* Co2Fe7 (space group No. 164): r²SCAN (remark: metallic, and in good metals electrons carry most of the heat) bulk over shear modulus 1.96, longitudinal sound speed 6.33 km/s, transverse sound speed 3.49 km/s, mean sound speed 3.89 km/s, Debye temperature 513 K, minimum lattice thermal conductivity 1.5 W/(m K)
* Gd2Pd2In (space group P4/mbm): r²SCAN (remark: metallic, and in good metals electrons carry most of the heat) bulk over shear modulus 2.60, longitudinal sound speed 3.77 km/s, transverse sound speed 1.90 km/s, mean sound speed 2.13 km/s, Debye temperature 225 K, minimum lattice thermal conductivity 0.53 W/(m K)
* EuAl2Ge (space group Pnma): r²SCAN (remark: metallic, and in good metals electrons carry most of the heat) bulk over shear modulus 1.26, longitudinal sound speed 4.80 km/s, transverse sound speed 2.98 km/s, mean sound speed 3.28 km/s, Debye temperature 351 K, minimum lattice thermal conductivity 0.77 W/(m K)
* Ca8In (space group No. 139): r²SCAN (remark: metallic, and in good metals electrons carry most of the heat) bulk over shear modulus 1.63, longitudinal sound speed 4.23 km/s, transverse sound speed 2.46 km/s, mean sound speed 2.73 km/s, Debye temperature 241 K, minimum lattice thermal conductivity 0.45 W/(m K)
* Ga5HfNi2 (space group No. 139): r²SCAN (remark: metallic, and in good metals electrons carry most of the heat) bulk over shear modulus 1.83, longitudinal sound speed 4.91 km/s, transverse sound speed 2.76 km/s, mean sound speed 3.07 km/s, Debye temperature 376 K, minimum lattice thermal conductivity 0.98 W/(m K)
* Co2In3Ti3 (space group No. 189): r²SCAN (remark: metallic, and in good metals electrons carry most of the heat) bulk over shear modulus 1.66, longitudinal sound speed 5.39 km/s, transverse sound speed 3.11 km/s, mean sound speed 3.46 km/s, Debye temperature 403 K, minimum lattice thermal conductivity 0.99 W/(m K)
* Ga2Ti3Zn (space group No. 123): r²SCAN (remark: metallic, and in good metals electrons carry most of the heat) bulk over shear modulus 1.66, longitudinal sound speed 5.94 km/s, transverse sound speed 3.43 km/s, mean sound speed 3.81 km/s, Debye temperature 455 K, minimum lattice thermal conductivity 1.1 W/(m K)
* B2NiPt3 (space group No. 6): r²SCAN (remark: metallic, and in good metals electrons carry most of the heat) bulk over shear modulus 3.34, longitudinal sound speed 4.50 km/s, transverse sound speed 2.08 km/s, mean sound speed 2.34 km/s, Debye temperature 303 K, minimum lattice thermal conductivity 0.91 W/(m K)
* AuCN (space group P6mm): r2SCAN+rVV10 bulk over shear modulus 2.14, longitudinal sound speed 3.70 km/s, transverse sound speed 1.98 km/s, mean sound speed 2.21 km/s, Debye temperature 260 K, minimum lattice thermal conductivity 0.67 W/(m K)
* Ir2Mg9Sr (space group No. 141): r²SCAN (remark: metallic, and in good metals electrons carry most of the heat) bulk over shear modulus 1.82, longitudinal sound speed 4.53 km/s, transverse sound speed 2.55 km/s, mean sound speed 2.84 km/s, Debye temperature 304 K, minimum lattice thermal conductivity 0.69 W/(m K)
* Mg3Si3Sr (space group No. 63): r²SCAN (remark: metallic, and in good metals electrons carry most of the heat) bulk over shear modulus 1.25, longitudinal sound speed 6.69 km/s, transverse sound speed 4.16 km/s, mean sound speed 4.58 km/s, Debye temperature 487 K, minimum lattice thermal conductivity 1.1 W/(m K)
* Eu6NpO12 (space group No. 148): r²SCAN bulk over shear modulus 2.24, longitudinal sound speed 5.25 km/s, transverse sound speed 2.78 km/s, mean sound speed 3.11 km/s, Debye temperature 377 K, minimum lattice thermal conductivity 1.0 W/(m K)
* O7Pb3Si2 (space group No. 167): r²SCAN bulk over shear modulus 2.08, longitudinal sound speed 2.69 km/s, transverse sound speed 1.46 km/s, mean sound speed 1.63 km/s, Debye temperature 191 K, minimum lattice thermal conductivity 0.49 W/(m K)
* YNiIn5 (space group P4/mmm): r²SCAN (remark: metallic, and in good metals electrons carry most of the heat) bulk over shear modulus 2.58, longitudinal sound speed 3.75 km/s, transverse sound speed 1.90 km/s, mean sound speed 2.13 km/s, Debye temperature 225 K, minimum lattice thermal conductivity 0.53 W/(m K)
* AuPdTi3 (space group No. 107): r²SCAN (remark: metallic, and in good metals electrons carry most of the heat) bulk over shear modulus 2.60, longitudinal sound speed 4.87 km/s, transverse sound speed 2.45 km/s, mean sound speed 2.75 km/s, Debye temperature 321 K, minimum lattice thermal conductivity 0.83 W/(m K)
* Mn2Sc3Si3 (space group No. 63): r²SCAN (remark: metallic, and in good metals electrons carry most of the heat) bulk over shear modulus 1.32, longitudinal sound speed 7.02 km/s, transverse sound speed 4.31 km/s, mean sound speed 4.76 km/s, Debye temperature 551 K, minimum lattice thermal conductivity 1.3 W/(m K)